Simulation summary

compound & symmetry & method & imaginary part of the dielectric constant due to interband transitions at 0.5 eV & imaginary part of the dielectric constant due to interband transitions at 0.75 eV & imaginary part of the dielectric constant due to interband transitions at 1 eV & imaginary part of the dielectric constant due to interband transitions at 1.25 eV & imaginary part of the dielectric constant due to interband transitions at 1.5 eV & imaginary part of the dielectric constant due to interband transitions at 2 eV \\
\hline
MgPd6Au8 & R-3 & r2SCAN & 72 & 35 & 28 & 25 & 23 & 19 \\